DFT results

Formula & Symmetry & System & Theory & Remark & Result \\
\hline
Ti4NbRh3 & P4/mmm & - & r2SCAN & - & absorption of a small sphere in water (400 to 700 nm) 12 μm²/μm³; absorption of a small sphere in water (700 to 1350 nm) 4.5 μm²/μm³ \\
CuAl2Se3S & P1, triclinic & - & r2SCAN & - & shear modulus 16.6 GPa; Young's modulus 43.9 GPa; Poisson ratio 0.32; density 3.99 g/cm³; hydrostatic bulk modulus 39.6 GPa; universal anisotropy index 1.6 \\
Se2S & P1, triclinic & - & r2SCAN & - & powder d 10.4 pm/V; largest d with pump and harmonic polarised alike 21.2 pm/V; Miller ratio 0.084 pm/V \\
C24H20O4PRe & I-4, tetragonal & - & r2SCAN+rVV10 & - & hole mass (in the ab plane) 21 m_e; hole mass (along c) 9.5 m_e \\
Ge3Sb2O9 & P63/m, hexagonal & - & r2SCAN+rVV10 & - & static dielectric constant 8.3 \\
Cu3ZnSi & R-3m & - & r2SCAN & metallic, and in good metals electrons carry most of the heat & bulk over shear modulus 2.06; longitudinal sound speed 5.20 km/s; transverse sound speed 2.82 km/s; mean sound speed 3.15 km/s; Debye temperature 396 K; minimum lattice thermal conductivity 1.1 W/(m K) \\
Ag8Ga2Sn & Imm2, orthorhombic & - & r2SCAN & - & interband ε2 (0.5 eV) 135; interband ε2 (0.75 eV) 61; interband ε2 (1 eV) 41; interband ε2 (1.25 eV) 23; interband ε2 (1.5 eV) 15; interband ε2 (2 eV) 9.7 \\
Li3Sc2Ni2Zn3Sb5 & Imm2, orthorhombic & - & r2SCAN & - & density 5.83 g/cm³; energy above competing phases 42 meV/atom; cohesive energy 3.23 eV/atom \\
SrCoGe2O6 & C2/c, monoclinic & 300 K & r2SCAN+U & - & median free path (heat carriers) 35 nm; median speed (heat carriers) 2.8 km/s; median lifetime (heat carriers) 11 ps \\
K6Na2MnW6O24·12H2O & R-3m, rhombohedral & - & r2SCAN+U & - & vibrational free energy (50 K) 144 meV/atom; vibrational free energy (100 K) 142 meV/atom; vibrational free energy (200 K) 133 meV/atom; vibrational free energy (298 K) 118 meV/atom; vibrational free energy (600 K) 41 meV/atom; vibrational free energy (1000 K) -109 meV/atom \\
KLiBe2As2 & P-3m1, trigonal & - & PBEsol & - & formation energy -0.42 eV/atom \\
Ta3Fe2Ru & P4/mmm, tetragonal & - & r2SCAN+SOC & - & magnetic anisotropy constant 4.40 MJ/m³; magnetic anisotropy energy 1.2 meV per magnetic atom; magnetic anisotropy field 33 T; magnetic hardness parameter 6.92; bound on the energy product 23 kJ/m³; spin magnetisation 0.34 T \\
NaIrIn3 & Cmmm, orthorhombic & - & r2SCAN & - & interband ε2 (3 eV) 13; interband ε2 (5 eV) 6.1 \\
AuZnAl & F-43m, cubic & - & r2SCAN & - & colour CIELAB (L*) 95; colour CIELAB (a*) -7; colour CIELAB (b*) 22; colour CIELAB (C*) 23 \\
RuIr3 & Cmmm, orthorhombic & - & HSE12 & doubtful: it includes the strain energy of another functional's geometry & energy relative to the I4/mmm structure 4.65 meV/atom \\
CaIn2Sn & P4/mmm, tetragonal & - & r2SCAN & - & nearest neighbours (Ca–Sn) 3.27 Å; nearest neighbours (In–In) 3.27 Å \\